Calculated properties

| Crystal | Space group | Method | Result |
|---|---|---|---|
| InLa$_2$SbO$_7$ | Imma | r2SCAN | root-mean-square displacement of La along one axis at 298 K 0.073 Å; root-mean-square displacement of In along one axis at 298 K 0.062 Å; root-mean-square displacement of Sb along one axis at 298 K 0.053 Å; root-mean-square displacement of O along one axis at 298 K 0.079 Å |
| HfZrO4 | P21/c | r2SCAN | root-mean-square displacement of Hf along one axis at 298 K 0.061 Å; root-mean-square displacement of Zr along one axis at 298 K 0.064 Å; root-mean-square displacement of O along one axis at 298 K 0.076 Å |
| calcite-type vanadium borate | R-3c | r2SCAN+U | root-mean-square displacement of V along one axis at 298 K 0.055 Å; root-mean-square displacement of B along one axis at 298 K 0.064 Å; root-mean-square displacement of O along one axis at 298 K 0.068 Å |
| Cu$_2$BaAs$_2$ | I4/mmm | r2SCAN | root-mean-square displacement of Ba along one axis at 298 K 0.100 Å; root-mean-square displacement of Cu along one axis at 298 K 0.133 Å; root-mean-square displacement of As along one axis at 298 K 0.115 Å |